Calculated properties

CuGa₄PdSc₂ (space group Amm2, orthorhombic) was studied in DFT-r2SCAN, where its energy above hull equals 4 meV/atom, its cohesive energy equals 4.09 eV/atom, its states at Fermi level equals 0.29 per eV per atom, its unenhanced Sommerfeld coefficient equals 5.36 mJ/(mol K²) and its density equals 6.86 g/cm³.

Within DFT-r2SCAN, YRhAs (space group Pnma) is found to have an energy above hull of 41 meV/atom, a cohesive energy of 5.37 eV/atom, a states at Fermi level of 0.67 per eV per atom, an unenhanced Sommerfeld coefficient of 4.74 mJ/(mol K²) and a density of 8.02 g/cm³.

Cl₉Cu₂K₃Mn (space group P3̄m1, trigonal) was studied in r²SCAN+U, where its energy above hull equals 43 meV/atom, its states at Fermi level equals 0.15 per eV per atom, its unenhanced Sommerfeld coefficient equals 5.2 mJ/(mol K²) and its density equals 2.96 g/cm³.

NiPt₃Zn₂ (space group P4/mmm, tetragonal) was studied in DFT-r2SCAN, where its energy above hull equals 49 meV/atom, its cohesive energy equals 4.52 eV/atom, its states at Fermi level equals 0.42 per eV per atom, its unenhanced Sommerfeld coefficient equals 5.88 mJ/(mol K²), its density equals 15.53 g/cm³ and its formation energy with spin-orbit coupling equals -0.390 eV/atom.

Hf₅Sb₂Sn (space group I4/mcm, tetragonal) was studied in DFT-r2SCAN, where its energy above hull equals 6 meV/atom, its cohesive energy equals 5.53 eV/atom, its states at Fermi level equals 0.58 per eV per atom, its unenhanced Sommerfeld coefficient equals 10.88 mJ/(mol K²), its density equals 12.11 g/cm³ and its formation energy with spin-orbit coupling equals -0.513 eV/atom.

Within DFT-r2SCAN, GePt₂Sr₂ (space group C2/c, monoclinic) is found to have an energy above hull of 31 meV/atom, a cohesive energy of 4.69 eV/atom, a states at Fermi level of 0.46 per eV per atom, an unenhanced Sommerfeld coefficient of 5.45 mJ/(mol K²), a density of 9.05 g/cm³ and a formation energy with spin-orbit coupling of -0.900 eV/atom.

Within DFT-r2SCAN, TiTaFe2 (space group Fm-3m) is found to have an energy above hull of 29 meV/atom, a cohesive energy of 5.63 eV/atom, a states at Fermi level of 0.51 per eV per atom, an unenhanced Sommerfeld coefficient of 4.76 mJ/(mol K²), a density of 10.29 g/cm³ and a formation energy with spin-orbit coupling of -0.144 eV/atom.

Within DFT-r2SCAN, Al₇Ba₃Cu₂ (space group R3̄m, rhombohedral) is found to have an energy above hull of 89 meV/atom, a cohesive energy of 3.48 eV/atom, a states at Fermi level of 0.43 per eV per atom, an unenhanced Sommerfeld coefficient of 12.2 mJ/(mol K²) and a density of 4.47 g/cm³.

Within DFT-r2SCAN, Ti3Cu2Ga4 (space group C2/m) is found to have an energy above hull of 7 meV/atom, a cohesive energy of 4.10 eV/atom, a states at Fermi level of 0.46 per eV per atom, an unenhanced Sommerfeld coefficient of 9.63 mJ/(mol K²) and a density of 6.92 g/cm³.

Within r²SCAN+rVV10, IrNb₁₅S₃₂ (space group P1, triclinic) is found to have an energy above hull of 43 meV/atom, a cohesive energy of 5.47 eV/atom, a states at Fermi level of 0.22 per eV per atom, an unenhanced Sommerfeld coefficient of 25.4 mJ/(mol K²), a density of 4.59 g/cm³ and a formation energy with spin-orbit coupling of -1.142 eV/atom.

Within DFT-r2SCAN, Co₂Sc₂Ti₃ (space group C2/m, monoclinic) is found to have an energy above hull of 100 meV/atom, a cohesive energy of 4.64 eV/atom, a states at Fermi level of 0.86 per eV per atom, an unenhanced Sommerfeld coefficient of 14.21 mJ/(mol K²) and a density of 4.93 g/cm³.

La2ZnGa7 (space group P-4m2) was studied in DFT-r2SCAN, where its energy above hull equals 0.0 meV/atom, its cohesive energy equals 3.49 eV/atom, its states at Fermi level equals 0.27 per eV per atom, its unenhanced Sommerfeld coefficient equals 6.3 mJ/(mol K²) and its density equals 6.87 g/cm³.

ordered NbW₁.₅Mo₁.₅ (space group Immm, orthorhombic) was studied in DFT-r2SCAN, where its energy above hull equals 28 meV/atom, its cohesive energy equals 6.78 eV/atom, its states at Fermi level equals 0.42 per eV per atom, its unenhanced Sommerfeld coefficient equals 3.96 mJ/(mol K²), its density equals 13.08 g/cm³ and its formation energy with spin-orbit coupling equals -0.061 eV/atom.

Fe₄Ni₅Pt₂ (space group C2/m, monoclinic) was studied in DFT-r2SCAN, where its energy above hull equals 107 meV/atom, its cohesive energy equals 4.95 eV/atom, its states at Fermi level equals 0.72 per eV per atom, its unenhanced Sommerfeld coefficient equals 18.7 mJ/(mol K²), its density equals 11.31 g/cm³ and its formation energy with spin-orbit coupling equals -0.103 eV/atom.

MnSi₂WY (space group I4̄m2, tetragonal) was studied in DFT-r2SCAN, where its energy above hull equals 56 meV/atom, its cohesive energy equals 5.43 eV/atom, its states at Fermi level equals 0.55 per eV per atom, its unenhanced Sommerfeld coefficient equals 6.50 mJ/(mol K²), its density equals 7.48 g/cm³ and its formation energy with spin-orbit coupling equals -0.496 eV/atom.

Within DFT-r2SCAN, Fe₄Rh (space group R3̄m, rhombohedral) is found to have an energy above hull of 13 meV/atom, a cohesive energy of 4.94 eV/atom, a states at Fermi level of 0.38 per eV per atom, an unenhanced Sommerfeld coefficient of 4.50 mJ/(mol K²) and a density of 8.71 g/cm³.